Q: What does r²SCAN give for Ca on the Al site (Ca<sub>Al</sub>) in non-crystalline Al<sub>0.4</sub>O<sub>0.6</sub> (mean over sites, Fermi level at the valence band's top, against fcc Ca and fcc Al) (remark: the same calculation in HSE06 failed its lab check; a learned potential made the glass)?
A: The E<sub>f</sub> (q = 0) is 3.34 eV and the E<sub>f</sub> (q = -1) is 3.86 eV.

Q: What does r²SCAN give for Sr<sub>2</sub>InGe (strontium indium germanide) (space group P2<sub>1</sub>/m)?
A: The bulk elastic modulus is 36 GPa.

Q: What does HSE06 give for the Y-Al compound YAl<sub>2</sub> (space group P6/mmm) (-1% biaxial strain in the (0001) plane)?
A: The lowest optical phonon frequency at Γ (imaginary shown as negative) is 156.1 cm-1.

Task: estimate the a fit to the RPA's screening (on r²SCAN's bands) result for BeSiO3 (space group C222).
Answer: inverse screening radius 1.50 Å⁻¹

Q: What does r²SCAN give for the Ti-Ir-Ga compound Ti<sub>2</sub>IrGa (space group Cmmm)?
A: The logarithmic volume derivative of the magnetic moment is 3.14 and the bulk modulus −V(∂P/∂V) is 179 GPa.

Task: estimate the r²SCAN+rVV10 result for the 1L WSe<sub>2</sub>/W (100) interface.
Answer: energy per unit area to separate the interface into unrelaxed slabs 1.66 J m-2, monolayer–substrate separation 2.39 Å, work function Φ of the contact 4.21 eV and sheet-induced vacuum level shift -0.0874 eV

Task: estimate the r²SCAN+SOC result for electrons in C<sub>12</sub>H<sub>10</sub>Cl<sub>2</sub>HgN<sub>2</sub>O<sub>4</sub> (space group P-1) (remark: The electrons are so heavy that they may hop rather than move in bands, which the calculation assumes).
Answer: maximum power factor divided by relaxation time at room temperature 3.9 ×10¹⁰ W/(m K² s), maximum power factor divided by relaxation time at 600 K 7.5 ×10¹⁰ W/(m K² s) and maximum power factor divided by relaxation time at 900 K 8.9 ×10¹⁰ W/(m K² s)

Q: What does r²SCAN give for the Mg-Co-Al compound MgCoAl<sub>3</sub> (space group Pnma)?
A: The distance between the nearest cobalt and aluminum atoms is 2.36 Å and the distance between the nearest magnesium and cobalt atoms is 2.74 Å.

Q: What does PBEsol give for the Ni-Pd-Cu compound NiPd<sub>3</sub>Cu<sub>2</sub> (space group P-3m1)?
A: The volume per atom is 13 Å^3/atom.

Q: What does r²SCAN+U+rVV10 give for FrVBr<sub>3</sub> (francium vanadium bromide) (space group P6<sub>3</sub>/mmc)?
A: The 11 component of the elastic stiffness tensor in Voigt notation is 34.6 GPa, the 12 component of the elastic stiffness tensor in Voigt notation is 11.9 GPa, the 13 component of the elastic stiffness tensor in Voigt notation is 8.5 GPa, the 33 component of the elastic stiffness tensor in Voigt notation is 47.2 GPa and the 44 component of the elastic stiffness tensor in Voigt notation is 7.3 GPa.

Q: What does r²SCAN give for the Sr-Zn-Ga compound Sr<sub>3</sub>Zn<sub>4</sub>Ga<sub>2</sub> (space group C2/m)?
A: The E<sub>f</sub> is -0.3 eV atom⁻¹.

Task: estimate the r²SCAN result for Ca<sub>4</sub>Al<sub>6</sub>O<sub>12</sub>(SO<sub>4</sub>) (space group I-4).
Answer: electric field gradient V<sub>zz</sub> at Ca 2.82 ×10²¹ V/m², asymmetry parameter of the electric field gradient at Ca 0.47, magnitude of the Ca quadrupole coupling constant 2.78 MHz, highest-frequency Ca NQR line 0.583 MHz, electric field gradient V<sub>zz</sub> at S -0.172 ×10²¹ V/m² and asymmetry parameter of the electric field gradient at S 0.00

Q: What does r²SCAN+rVV10 give for fcc Cu (110)/zinc-blende ZnTe (110)?
A: The closest atomic contact across the interface is 2.45 Å and the interface dipole potential is 0.285 eV.

Task: estimate the r²SCAN result for the V-Ir-Au compound V<sub>6</sub>IrAu (space group Pm-3).
Answer: net magnetization 0.0 Bohr magnetons per atom

Q: What does r²SCAN+rVV10 and r²SCAN give for AgInSnTe<sub>4</sub> (silver indium tin telluride) (space group I-4)?
A: The 16 component of the elastic stiffness tensor in Voigt notation is 0.2 GPa.

Task: estimate the r²SCAN result for LaP<sub>3</sub>O<sub>9</sub> (space group C222<sub>1</sub>).
Answer: electron Fröhlich parameter α<sub>e</sub> 16.5 and ⟨ħω_LO⟩ 57 meV

Q: What does r²SCAN+rVV10 give for Sr<sub>2</sub>CaP<sub>2</sub> (strontium calcium phosphide) (space group Ibam)?
A: The calculated direct band gap is 1.55 eV.

Q: What does HISS give for Sr<sub>2</sub>CrSbO<sub>6</sub> (space group C2/m)?
A: The volume per atom is 12 Å^3/atom.

Task: estimate the r²SCAN+U result for FeTa<sub>3</sub>(PO<sub>4</sub>)<sub>6</sub> (space group R3).
Answer: magnitude of the Fe spin magnetic moment with spin-orbit coupling 4.11 μB and total m<sub>s</sub> (with SOC) 5.00 μB per formula unit

Q: What does r²SCAN give for V<sub>3</sub>ZnN<sub>2</sub> (vanadium zinc nitride) (space group P6<sub>3</sub>/mmc)?
A: The average DOS within approximately ±0.4 eV of the Fermi level is 0.597 states/eV per atom.

Task: estimate the HSE03 result for the V-Zn compound V<sub>5</sub>Zn (space group Cmmm).
Answer: average DOS within approximately ±0.4 eV of the Fermi level 0.729 states/eV per atom

Q: What does HSE06+D3(BJ) give for GaAlNBi (space group Pmn2<sub>1</sub>) (+3.6% biaxial strain in the (010) plane)?
A: The average DOS within approximately ±0.2 eV of the Fermi level is 0.252 states/eV per atom.

Q: What does r²SCAN+rVV10 with HSE06 band edges give for interstitial Li in ZrS2 (space group P63mc) (in the growth that favours it most)?
A: The formation energy for E<sub>F</sub> in the middle of the band gap is -0.67 eV.

Q: What does r²SCAN+U give for Na<sub>5</sub>W<sub>14</sub>O<sub>44</sub> (sodium tungsten oxide) (space group P-1)?
A: The mean Na Bader volume is 8.9 Å^3, the mean W Bader volume is 9.3 Å^3 and the mean O Bader volume is 15.4 Å^3.

Q: What does r²SCAN+U give for Ba<sub>3</sub>Sn<sub>2</sub>MoO<sub>9</sub> (barium tin molybdenum oxide) (space group C2/m)?
A: The energy above hull (E<sub>hull</sub>) is 17 meV/atom, the calculated density is 7.04 g cm⁻³ and the formation energy with SOC is -2.561 eV atom⁻¹.

Task: estimate the r²SCAN result for La<sub>2</sub>Cu<sub>2</sub>O<sub>5</sub> (lanthanum copper oxide) (space group C2/m).
Answer: bandgap pressure coefficient α<sub>P</sub> 2.9 meV/GPa, calculated change in band gap per unit volumetric strain -0.35 eV, calculated direct-gap volume deformation potential a<sub>V</sub> -0.60 eV, logarithmic volume derivative of the magnetic moment 0.01 and bulk modulus −V(∂P/∂V) 118 GPa

Task: estimate the r²SCAN+U result for MoO (molybdenum oxide) (space group P-4m2).
Answer: largest local moment 1.67 μB, saturation magnetisation μ_0M_s 0.00 T, unsigned degree of spin polarisation at E<sub>F</sub> 0.00 % and E(lowest non-FM order) − E(FM) -246 meV per magnetic atom

Q: What does r²SCAN give for Ni<sub>3</sub>P<sub>2</sub> (nickel phosphide) (space group C2/m)?
A: The bulk elastic modulus is 180 GPa.

Q: What does r²SCAN give for the Cr-Fe compound CrFe<sub>2</sub> (space group P-3m1)?
A: The mean Bader charge on chromium atoms is 0.35 e and the mean Bader charge on iron atoms is -0.18 e.

Task: estimate the PBEsol result for MgTl<sub>2</sub>SiTe<sub>4</sub> (space group I-42m).
Answer: lowest optical phonon frequency at Γ (imaginary shown as negative) 25.11 cm-1

Q: What does HSE06 give for a neutral Ca vacancy (V<sub>Ca</sub>) in CaRu<sub>2</sub>P<sub>2</sub> (calcium ruthenium phosphide) (space group I4/mmm) (25-atom cell, from the pure elements) (remark: doubtful: it includes the strain energy of another functional's geometry)?
A: The defect formation energy is 3.3 eV.

Task: estimate the r²SCAN+U result for K<sub>3</sub>PuV<sub>2</sub>O<sub>8</sub> (potassium plutonium vanadium oxide) (space group C2/m).
Answer: 3d orbital population per V atom (occupied states) 2.9, vanadium 3d band centre (filled states only, valence band top at zero) -5.22 eV, 2p orbital population per O atom (occupied states) 4.8 and oxygen 2p band centre (filled states only, valence band top at zero) -4.18 eV